DFT results

Q: What does r2SCAN, from the optical spectrum give for In2 Ir1 [Fddd]?
A: The free-carrier plasma frequency ω_p is 4.63 eV.

Q: What does r²SCAN give for CuInGa [P42/mmc]?
A: The electron occupation of the 3d subshell per copper atom is 9.7, the E_F-referenced center of mass of the occupied Cu 3d partial DOS is -3.71 eV, the electron occupation of the 5s subshell per indium atom is 1.1, the E_F-referenced center of mass of the occupied In 5s partial DOS is -5.90 eV, the electron occupation of the 5p subshell per indium atom is 2.1 and the E_F-referenced center of mass of the occupied In 5p partial DOS is -3.76 eV.

Task: estimate the r2SCAN and r2SCAN+rVV10 result for Mg2CdZnSe4 [I-42m] (remark: signs depend on the cell's orientation).
Answer: electronic EO coefficient r63^el 1.54 pm/V and electronic EO coefficient r41^el 1.59 pm/V

Q: What does r²SCAN give for Ba2Mg(BO3)2 [R-3m]?
A: The dν/dP of the highest-wavenumber mode is 5.4 cm-1/GPa, the −d ln ω_max/d ln V is 0.39, the lowest mode Grüneisen constant from 50 cm-1 upwards is -0.1 and the K is 89 GPa.

Q: What does r²SCAN give for PaPt3 [P63/mmc]?
A: The electron occupation of the 6d subshell per protactinium atom is 3.3, the E_F-referenced center of mass of the occupied Pa 6d partial DOS is -4.21 eV, the electron occupation of the 5f subshell per protactinium atom is 1.7, the E_F-referenced center of mass of the occupied Pa 5f partial DOS is -2.70 eV, the electron occupation of the 5d subshell per platinum atom is 8.8 and the E_F-referenced center of mass of the occupied Pt 5d partial DOS is -3.83 eV.

Task: estimate the r²SCAN result for V4AuGaC2 [P-6m2].
Answer: a-axis resistivity at 300 K 20 μΩ cm and resistivity parallel to c at 300 K 57 μΩ cm

Task: estimate the r²SCAN result for the Ca2 Nb1 O6 Ti1 (12-1) surface [P2_1/m] (terminated by 4 O over O).
Answer: isotropic surface stress f (tensile positive) 0.6 N/m

Task: estimate the r²SCAN result for the As7 O24 Pr1 Ti6 (010) surface [P1].
Answer: E_surf 0.66 J/m^2

Q: What does r2SCAN+U shifted to the HSE06 gap give for Sr3NiInO6 [C2/c]?
A: The refractive index at 589 nm at 9° to the c axis is 2.00, the n_b(589 nm) is 2.11 and the n (λ = 589 nm, E nearly ⊥ bc) is 2.26.

Task: estimate the SOGGA result for Al2 Ca1 Se4 [I-4] (remark: doubtful: it relaxed to a cell whose proportions differ from the given one's by over 8%).
Answer: lowest zone-centre optic mode frequency (negative when imaginary) 78.95 cm-1, relative permittivity ε_r (electronic contribution, averaged over directions) 6.325, polarization-averaged long-wavelength refractive index 2.515 and signed birefringence (n_ε − n_ω) -0.130

Task: estimate the r²SCAN result for F replacing O in Ba2 La1 O6 Ru1 [R-3] (1-in-18 replacement) (remark: not the ground state).
Answer: substitutional energy -1.28 eV

Q: What does r²SCAN give for CrCo4Ni [P4/mmm]?
A: The Cr 3d PDOS at E_F (states/eV/Cr atom) is 1.32, the Co 3d PDOS at E_F (states/eV/Co atom) is 0.73 and the Ni 3d PDOS at E_F (states/eV/Ni atom) is 0.64.